Simulation summary

Q: What does r2SCAN meta-GGA give for Cu5Zn2Si (I4/mmm)?
A: The worst-axis resistivity scaling figure of merit ρ_0 × λ is 9.04 ×10⁻¹⁶ Ω m².